First-principles data

At the DFT-r2SCAN level, Y6P5 (space group C2/m) shows a 400–700 nm absorption cross section per volume of a sphere in water in the small-particle limit of 13 μm²/μm³ and a 700–1350 nm absorption cross section per volume of a sphere in water in the small-particle limit of 8.1 μm²/μm³.

At the DFT-r2SCAN level, hexagonal copper (Cu) (space group P6/mmm, hexagonal) shows a 400–700 nm absorption cross section per volume of a sphere in water in the small-particle limit of 22 μm²/μm³ and a 700–1350 nm absorption cross section per volume of a sphere in water in the small-particle limit of 2.5 μm²/μm³.

According to DFT-r2SCAN, tetragonal La₂Au₃Al₄Ge (space group P4̄m2, tetragonal) has a 400–700 nm absorption cross section per volume of a sphere in water in the small-particle limit of 16 μm²/μm³ and a 700–1350 nm absorption cross section per volume of a sphere in water in the small-particle limit of 6.6 μm²/μm³.

According to DFT-r2SCAN, tetragonal Sc₄RuPt₃ (space group I4/mmm, tetragonal) has a 400–700 nm absorption cross section per volume of a sphere in water in the small-particle limit of 24 μm²/μm³ and a 700–1350 nm absorption cross section per volume of a sphere in water in the small-particle limit of 5.4 μm²/μm³.

According to DFT-r2SCAN, orthorhombic La₂InSi₂ (space group Pbam, orthorhombic) has a 400–700 nm absorption cross section per volume of a sphere in water in the small-particle limit of 15 μm²/μm³ and a 700–1350 nm absorption cross section per volume of a sphere in water in the small-particle limit of 4.7 μm²/μm³.

At the DFT-r2SCAN level, rhombohedral RhIr₂Pd (space group R3̄m, rhombohedral) shows a 400–700 nm absorption cross section per volume of a sphere in water in the small-particle limit of 7.9 μm²/μm³ and a 700–1350 nm absorption cross section per volume of a sphere in water in the small-particle limit of 1.5 μm²/μm³.

According to r2SCAN+rVV10, tetragonal VSiTe (space group P4/nmm, tetragonal) has a 400–700 nm absorption cross section per volume of a sphere in water in the small-particle limit of 10 μm²/μm³ and a 700–1350 nm absorption cross section per volume of a sphere in water in the small-particle limit of 3.4 μm²/μm³.

At the DFT-r2SCAN level, orthorhombic La₂IrPd (space group Amm2, orthorhombic) shows a 400–700 nm absorption cross section per volume of a sphere in water in the small-particle limit of 13 μm²/μm³ and a 700–1350 nm absorption cross section per volume of a sphere in water in the small-particle limit of 5.1 μm²/μm³.

At the DFT-r2SCAN level, hexagonal Ti₆FeTe₂ (space group P6̄2m, hexagonal) shows a 400–700 nm absorption cross section per volume of a sphere in water in the small-particle limit of 12 μm²/μm³ and a 700–1350 nm absorption cross section per volume of a sphere in water in the small-particle limit of 4.3 μm²/μm³.

According to r2SCAN+rVV10, monoclinic MgBi (space group C2/m, monoclinic) has a 400–700 nm absorption cross section per volume of a sphere in water in the small-particle limit of 14 μm²/μm³ and a 700–1350 nm absorption cross section per volume of a sphere in water in the small-particle limit of 3.8 μm²/μm³.

According to DFT-r2SCAN, trigonal BaLaPd₂Ga₂ (space group P3̄m1, trigonal) has a 400–700 nm absorption cross section per volume of a sphere in water in the small-particle limit of 31 μm²/μm³ and a 700–1350 nm absorption cross section per volume of a sphere in water in the small-particle limit of 5.6 μm²/μm³.

At the DFT-r2SCAN level, monoclinic La₃MgPt (space group C2/m, monoclinic) shows a 400–700 nm absorption cross section per volume of a sphere in water in the small-particle limit of 25 μm²/μm³ and a 700–1350 nm absorption cross section per volume of a sphere in water in the small-particle limit of 4.5 μm²/μm³.

According to DFT-r2SCAN, monoclinic Pd₃AuZn₈ (space group C2/m, monoclinic) has a 400–700 nm absorption cross section per volume of a sphere in water in the small-particle limit of 22 μm²/μm³ and a 700–1350 nm absorption cross section per volume of a sphere in water in the small-particle limit of 4.6 μm²/μm³.